Computed values

- Sr₂Au₄In₂Ga [I4/mmm]: r2SCAN interband ε2 (0.5 eV) 38, interband ε2 (0.75 eV) 32, interband ε2 (1 eV) 38, interband ε2 (1.25 eV) 22, interband ε2 (1.5 eV) 15, interband ε2 (2 eV) 9.9
- Nb₄CTe₅ [C2/m]: r2SCAN wavelength (dip in reflectance) 480 nm, reflectance (dip in reflectance) 41 %
- Pd4Pt3Ga [C2/m]: r2SCAN elastic constant (C11) 283 GPa, elastic constant (C12) 200 GPa, elastic constant (C13) 155 GPa, elastic constant (C22) 248 GPa, elastic constant (C23) 189 GPa, elastic constant (C33) 297 GPa
- Hf₃NbGa₂ [Cmmm]: r2SCAN electrons per atom (filled shells, Ga 4p) 2.4, band centre from the Fermi level (filled shells, Ga 4p) -2.38 eV
- (112̄0)-oriented NaHf₃Pt₃CuSn₂Sb₂ surface [R3m]: r2SCAN surface energy 1.55 J/m²
- K₃AcPu₂O₉ [P3m1]: r2SCAN shifted to the HSE06 gap refractive index at 589 nm (across c) 2.20, refractive index at 589 nm (along c) 2.21
- Yb₃PbC [Pm3̄m]: r2SCAN+rVV10 volume 23.9 Å³ per atom
- CuMg(SeO₃)₂ [C2/m], T/K = 300: r2SCAN lattice thermal conductivity (a) 5.5 W/(m K), lattice thermal conductivity (b) 12 W/(m K), lattice thermal conductivity (c) 8.1 W/(m K)
- LiCr₂Mo₃O₁₂ [P1̄]: r2SCAN+DMFT at 600 K, paramagnetic largest instantaneous local moment along one axis by DMFT 2.99 μB, paramagnet's largest lasting local moment along one axis by DMFT 2.84 μB, gap of the paramagnet by DMFT 0.0 eV
- Sr₃Pd₃Cu₂ [Cmcm]: r2SCAN interband ε2 (3 eV) 9.0, interband ε2 (5 eV) 4.0
- TaNbWSi₆ [P2]: BEEF-vdW formation energy -0.41 eV per atom
- SrMg₂Al₂N₄ [Cm]: r2SCAN isochoric specific heat at 298 K 0.645 J/(g K)
- K2(OH)Br [P21/m], Br on O's site, in the growth that favours it most: r2SCAN with HSE06 band edges formation energy with Fermi level at valence band top (charge 0) 3.88 eV, formation energy with Fermi level at valence band top (charge -1) 7.62 eV
- MAX-phase Zr₂InN, +1% equibiaxial strain in (112̄0): r2SCAN volume 17.7 Å³ per atom
- (112̄0)-oriented V₂Ru₃Be surface [P3̄m1]: r2SCAN work function 4.86 eV
- YPt4CuGa2 [R-3m]: r2SCAN permittivity at 633 nm (ε1) -6.4, permittivity at 633 nm (ε2) 20
- Zr₂Se₂S [C2/m]: r2SCAN+rVV10 formation energy -1.69 eV per atom
- LaNb₇O₁₂ [P2₁/c]: r2SCAN + SOC (remark: The undoped crystal's own electrons and holes change the coefficient by 10 μV/K or more up to 10¹⁹ per cm³ at 600 K and up to 10²⁰ at 900 K, and the second set's often at heavier doping and lower temperature too. Those values hang on the gap, and on giving electrons and holes the same relaxation time. r2SCAN usually makes a gap too narrow. In the DFT code and without spin-orbit coupling, HSE06 gives these bands a gap of 1.21 eV) undoped Seebeck coefficient (third, 300 K) -85 μV/K, undoped Seebeck coefficient (third, 600 K) -231 μV/K, undoped Seebeck coefficient (third, 900 K) -174 μV/K
- (110)-oriented MoCo₂Al surface [Fm3̄m], film thickness 6.2 Å: PET-OMat-S (machine-learned potential) surface energy 1.99 J/m²
- VMn₂Pd₆ [Fmmm]: r2SCAN quadrupole coupling size (Mn) 13.4 MHz, highest NQR line (Mn) 3.99 MHz
- NaAg₂PuBr₆ [R3̄]: r2SCAN+rVV10 shifted to the HSE06 gap refractive index at 589 nm (across c) 1.90, refractive index at 589 nm (along c) 1.88
- ScAlTiO₅ [Pnma], temperature: 300: r2SCAN lattice thermal conductivity in its best direction at 300 K by the Boltzmann equation in r2SCAN 9.61 W/(m K), mean lattice thermal conductivity with one isotope of each element at 300 K by the Boltzmann equation in r2SCAN 9.09 W/(m K), share of the heat-carrying phonons' scattering that is by four-phonon collisions at 300 K by the Boltzmann equation in r2SCAN 8.0 %, free path beyond which half of the heat is carried at 300 K by the Boltzmann equation in r2SCAN 59.8 nm, lattice thermal conductivity along a at 300 K by the Boltzmann equation in r2SCAN 8.90 W/(m K), lattice thermal conductivity along b at 300 K by the Boltzmann equation in r2SCAN 9.61 W/(m K)
- DyPtSb [I4̄m2], under 6 GPa: MACE-MPA-0 (machine-learned potential) volume 22.7 Å³ per atom
- Mg₃(PO₄)₂·8H₂O [C2/c]: r2SCAN+rVV10 shifted to the HSE06 gap refractive index at long wavelengths 1.52, electronic permittivity 2.32, refractive index at 589 nm 1.53, birefringence at long wavelengths 0.036, birefringence at 589 nm 0.037, Abbe number 90 [experimental value: refractive index 1.5 (bobierrite, at 589 nm)]
- SrTcO₃ [Pnma]: HSE06 largest atomic moment 1.61 μB, magnetisation 0.00 T, lead of parallel spins over the best other order -298 meV per magnetic atom [experimental value: ordered moment 2.13 μB (orthorhombic perovskite, for Tc, 4 K)]
- Cd₄SSe₂Te [I4̄]: PET-OMat-S (machine-learned potential) formation energy -0.58 eV per atom
- LaMg₃Bi₃ [P6₃/m]: HSE06 calculated band gap 0.76 eV
- HfZr₅In₈ [Cmmm]: r2SCAN density of states within about 0.4 eV of the Fermi level 0.632 states/eV per atom, energy of mixing from Hf3In4 and Zr3In4 in the P4/mbm structure -4.575 meV/atom
- V₄WMn₃ [P4/mmm]: r2SCAN states at the Fermi level 0.42 per eV per atom
- LaCoAl6 [P4/mmm]: r2SCAN mean Bader basin volume (La) 23.1 Å³, mean Bader basin volume (Co) 29.1 Å³
- YBiS₃ [Pnma]: r2SCAN+rVV10 net magnetic moment 0.00 μB per atom
- Ti5Hg2C3 [R-3m]: r2SCAN+DMFT at 600 K with a fixed double counting, paramagnetic paramagnet's gap by DMFT 0.0 eV, mass enhancement by DMFT 1.11, largest instantaneous local moment along one axis by DMFT 1.56 μB, paramagnet's largest lasting local moment along one axis by DMFT 0.07 μB